{"formula": "Ag(111) [Fm-3m]/Ba3Nb2O8(0001) [R-3m]", "xc": "r2SCAN+rVV10", "shortest interfacial contact distance [Å]": 3.16, "interfacial dipole [eV]": 1.48}